{"formula": "Ti6CrSb2", "sg": "P-62m, hexagonal", "xc": "r²SCAN", "atomic volume [Å³/atom]": 17.8}